{"compound": "Ag2Al2TeS3", "space_group": "C2", "method": "r2SCAN meta-GGA", "αe": 0.494, "polaron binding energy for electrons [meV]": 19, "electron polaron mass [m_0]": 0.25, "average longitudinal optical (LO) phonon energy [meV]": 37}
{"compound": "BiCuO2", "space_group": "P63/mmc", "method": "r2SCAN meta-GGA", "pressure derivative of the band gap [meV/GPa]": -2.4, "computed derivative of the band gap with respect to ln V [eV]": 0.25, "computed change in the smallest direct energy gap per unit volumetric strain [eV]": -2.65, "inverse volume compressibility [GPa]": 106}
{"compound": "Tl2CuPdF6", "space_group": "I4/mmm", "method": "r2SCAN meta-GGA", "computed E_gap [eV]": 1.03}
{"compound": "RbNaS", "space_group": "P4/nmm", "system": "S vacancy", "method": "DD-RSH-CAM", "remark": "further charges may be stable", "E(+2/+1) - E_VBM [eV]": 2.07, "E_CBM - E(+2/+1) [eV]": 2.70, "E(+1/0) - E_VBM [eV]": 3.32, "E_CBM - E(+1/0) [eV]": 1.44}
{"compound": "TiBi", "space_group": "P4/nmm", "method": "r2SCAN+rVV10", "optical dielectric constant (real part, 633 nm)": 2.3, "imaginary part of the dielectric constant at a wavelength of 633 nm": 16}
{"compound": "Si", "system": "N at a substitutional site neighboring a monovacancy", "method": "HSE06 hybrid DFT", "total magnetic moment in charge state +1 [μ_B]": 0, "total magnetic moment in charge state 0 [μ_B]": 1}
{"compound": "ordered Ga0.125Al0.875N", "space_group": "Cm", "system": "Ga vacancy", "method": "HSE06 hybrid DFT", "emission FWHM at 300 K for electron capture in charge state -2 [eV]": 0.58}
{"compound": "PdPt2Sn4", "space_group": "R-3m", "method": "PBEsol + spin-orbit coupling", "superconducting Tc (mu* = 0.10) [K]": 0.25, "superconducting Tc (mu* = 0.16) [K]": 0.00}
{"compound": "Ag2CdSnSeS3", "space_group": "Cm", "system": "N dopant on a S site, Wyckoff position 2a at (0.86, 0, 0.72), chemical potentials most favourable to the defect", "method": "r2SCAN+rVV10 with HSE06 band edges", "defect formation enthalpy with the Fermi energy at midgap [eV]": 3.37}
{"compound": "Ta2Ru3Al", "space_group": "P4/mmm", "method": "HSE06 hybrid DFT", "remark": "doubtful: it includes the strain energy of another functional's geometry", "formation energy from the elements [eV atom⁻¹]": -0.75}
{"compound": "ScIn2GaO6", "space_group": "P-6m2", "method": "WC", "computed Eg^dir [eV]": 1.997}
{"compound": "BaMnSi2S6", "space_group": "C2/c", "system": "for T = 300 K", "method": "r2SCAN meta-GGA", "force from third-order IFCs as % of that from second-order IFCs at classical thermal displacements": 18, "percentage contribution of four-phonon processes to the scattering of heat-carrying phonons": 12, "percent of lattice heat conduction due to interband phonon tunneling": 16}
{"compound": "Ga2AlP2Sb", "space_group": "P3m1", "system": "under 6 GPa pressure", "method": "r2SCAN meta-GGA", "lattice constant a [Å]": 3.925, "unit cell dimension c [Å]": 9.646, "crystal density [g/cm3]": 4.519, "avg. NN distance rNN [Å]": 2.356, "shortest center-to-vertex distance in the Ga coordination polyhedron [Å]": 2.307, "maximum first-shell bond length around gallium [Å]": 2.576}
{"compound": "Au3SnP7", "space_group": "P21/m", "system": "holes", "method": "HSE06 + spin-orbit coupling", "highest power factor normalised by the relaxation time at 300 K [×10¹⁰ W/(m K² s)]": 8.5, "highest power factor normalised by the relaxation time at 600 K [×10¹⁰ W/(m K² s)]": 20, "highest power factor normalised by the relaxation time at 900 K [×10¹⁰ W/(m K² s)]": 31}
{"compound": "amorphous La1O1.29N0.14 on AlGaAs2", "method": "r2SCAN with hybrid band edges", "remark": "a learned potential made the glass; this method failed its lab check", "conduction-band offset ΔEc (La1O1.29N0.14 relative to AlGaAs2) [eV]": 1.019, "valence-band offset ΔEv (barrier for holes) [eV]": 1.164}
{"compound": "TlTa3O6(SeO3)2", "space_group": "P-3m1", "method": "r2SCAN meta-GGA", "conduction-band density-of-states effective mass [m_0]": 2.2, "effective density of states for electrons at T = 300 K [per cm³]": 8.4e+19, "energy offset of the second conduction band from the first [eV]": 0.14, "effective mass of a hole (m*h) [m_0]": 3.0, "valence band DOS mass [m_0]": 3.9, "hole effective density of states (Nv) at 300 K [per cm³]": 1.9e+20}